Calculated properties

At the DFT code (r²SCAN) level, AlSb with 50% GaSb, doped with 10^17.6 cm⁻³ Zn, grown at 500 °C with anion share 0.27 shows a log10 of the holes per cm³ of 17.53 and a supersaturation of -0.768 eV.
At the DFT code (r²SCAN) level, ZnTe containing 10^18 P atoms/cm³, grown at 600 °C and anion richness 0 (0 = anion-poor, 1 = anion-rich) shows a log10 of the holes per cm³ of 17.87, an acceptor level of 0.0447 eV, a log10 of the solubility per cm³ of 19.77 and a supersaturation of -0.637 eV.
At the HSE (33% exact exchange) defect energies in mass action level, a crystal of GaSb with germanium doping of 10^20.45 per cm³, thermally annealed at 350 °C following 520 °C growth at anion share 0 under hydrogen at 10^−3 bar shows a log10 of the holes per cm³ of 20.36, a log10 of the solubility per cm³ of 20.13 and a supersaturation of 0.142 eV.
According to VASP (PBEsol with hybrid band edges), SnSe containing 10^19.25 Na atoms/cm³, grown at 700 °C and anion richness 1 (0 = anion-poor, 1 = anion-rich) has a log10 of the holes per cm³ of 19.80, an acceptor level of 0.00163 eV, a log10 of the compensating charge per cm³ of 15.99 and a supersaturation of -0.404 eV.
According to VASP (PBEsol with hybrid band edges), aluminum-doped 4H-SiC with a doping concentration of 10^20 cm⁻³, grown at 2100 °C, an anion share of 1 and a hydrogen pressure of 10^−1 bar (remark: hydrogen from H2 or its compound with the anion, whichever gives it the lower chemical potential) has a log10 of the holes per cm³ of 17.60, an acceptor level of 0.354 eV, a log10 of the solubility per cm³ of 20.24 and a supersaturation of -0.183 eV.
At the HSE (33% exact exchange) defect energies in mass action level, a crystal of GaAs with zinc doping of 10^20.7 per cm³, thermally annealed at 500 °C following 1000 °C growth at anion share 0.83 under hydrogen at 10^−2 bar shows a log10 of the holes per cm³ of 20.49, a log10 of the solubility per cm³ of 20.16 and a supersaturation of 0.265 eV.
According to our DFT code (r²SCAN), silicon–germanium with 45% germanium content, grown at 600 °C and doped with gallium to 10^19.5 atoms/cm³ has a log10 of the holes per cm³ of 19.50, an acceptor level of 0.0257 eV, a log10 of the solubility per cm³ of 20.27 and a supersaturation of -0.295 eV.
According to HSE (25% exact exchange in Si, 33% in Ge) defect energies with mass action, Si grown at 1200 °C and doped with B to 10^20.41 cm⁻³ has a log10 of the holes per cm³ of 20.41 and a supersaturation of 0.426 eV.
At the HSE (25% exact exchange in Si, 33% in Ge) defect energies with mass action level, germanium containing 10^20.29 gallium atoms per cm³, grown in a 10^−1.5 bar hydrogen atmosphere at 850 °C and then heat-treated at 650 °C shows a log10 of the holes per cm³ of 20.29 and a log10 of the solubility per cm³ of 20.68.
According to our DFT code (r²SCAN), CuInSe2:Zn (N_Zn = 10^18 cm⁻³, T_growth = 600 °C, anion share = 0.9, Cu share = 0.8) has a log10 of the holes per cm³ of 20.98, an acceptor level of 0.0386 eV and a supersaturation of -0.572 eV.
At the DFT code (r²SCAN) level, Si, doped with 10^19.15 cm⁻³ Ga, grown at 1200 °C with 10^−3.5 bar of hydrogen, annealed at 400 °C shows a log10 of the holes per cm³ of 19.15, a log10 of the solubility per cm³ of 20.51 and a supersaturation of -0.583 eV.
According to VASP (PBEsol with hybrid band edges), 41% GaAs-alloyed GaP:Be (N_Be = 10^19.12 cm⁻³, T_growth = 920 °C, anion share = 0.55) has a log10 of the holes per cm³ of 19.12, an acceptor level of 0.0314 eV and a supersaturation of -0.275 eV.
At the VASP (PBEsol with hybrid band edges) level, SnS containing 10^20.2 Na atoms/cm³, grown at 700 °C and anion richness 1 (0 = anion-poor, 1 = anion-rich) shows a log10 of the holes per cm³ of 20.22, a log10 of the solubility per cm³ of 20.55 and a supersaturation of -0.180 eV.
According to our DFT code (r²SCAN), 20% BP-alloyed BAs:Be (N_Be = 10^19.7 cm⁻³, T_growth = 900 °C, anion share = 0.2) has a log10 of the holes per cm³ of 19.70, an acceptor level of 0.0516 eV, a log10 of the solubility per cm³ of 19.42 and a supersaturation of 0.133 eV.
At the HSE (33% exact exchange) defect energies in mass action level, a GaAs-based mixed crystal with 23% AlAs and dopant densities of 10^18.65 cadmium and 10^16.5 selenium atoms per cm³, grown with anion share 0.42 at 400 °C shows a log10 of the holes per cm³ of 18.22 and a supersaturation of 0.510 eV.
At the HSE06 defect energies with mass action level, WS2 containing 10^20.6 Nb atoms/cm³, grown at 1100 °C and anion richness 0.4 (0 = anion-poor, 1 = anion-rich) shows a log10 of the holes per cm³ of 20.60 and a supersaturation of 0.136 eV.
According to HSE (33% exact exchange) defect energies in mass action, 550 °C-annealed GaP with an AlP content of 40% and beryllium doping of 10^18.3 cm⁻³ (growth conditions: 1000 °C, anion share 0.5, 10^−1 bar hydrogen) has a log10 of the holes per cm³ of 18.12 and a log10 of the compensating charge per cm³ of 15.86.
According to our DFT code (r²SCAN), GaAs, doped with 10^19.65 cm⁻³ Be, grown at 700 °C with anion share 0.5 has a log10 of the holes per cm³ of 19.65, an acceptor level of 0.0202 eV and a supersaturation of -0.400 eV.
At the VASP (PBEsol with hybrid band edges) level, C-doped GaAs–20% GaP (doping level 10^19.3 cm⁻³) annealed at 550 °C after growth at 1000 °C in 10^−1 bar of hydrogen at anion share 0.57 shows a log10 of the holes per cm³ of 18.85, a log10 of the compensating charge per cm³ of 18.64 and a supersaturation of 1.44 eV.
At the VASP (PBEsol with hybrid band edges) level, 3% CdTe-alloyed ZnTe:As (N_As = 10^20.2 cm⁻³, T_growth = 1000 °C, anion share = 0.25) shows a log10 of the holes per cm³ of 20.01, a log10 of the compensating charge per cm³ of 19.69 and a supersaturation of 0.312 eV.
At the DFT code (r²SCAN) level, 4H-SiC, doped with 10^20.5 cm⁻³ Al, grown at 1750 °C with anion share 0.8 and 10^0 bar of hydrogen, annealed at 1675 °C (remark: hydrogen from H2 or its compound with the anion, whichever gives it the lower chemical potential) shows a log10 of the holes per cm³ of 20.50, a log10 of the solubility per cm³ of 20.20 and a supersaturation of 0.277 eV.
According to VASP (PBEsol with hybrid band edges), 425 °C-annealed MoS2 with a WS2 content of 50% and niobium doping of 10^19.5 cm⁻³ (growth conditions: 925 °C, anion share 0.88, 10^−3.5 bar hydrogen) (remark: hydrogen from H2 or its compound with the anion, whichever gives it the lower chemical potential) has a log10 of the holes per cm³ of 18.29, a log10 of the solubility per cm³ of 20.45 and a supersaturation of -0.606 eV.
At the HSE (25% exact exchange, 33% in cubic BN) defect energies in mass action level, diamond (C), doped with 10^20.1 cm⁻³ B, grown at 1700 °C shows a log10 of the holes per cm³ of 19.01 and a supersaturation of 0.217 eV.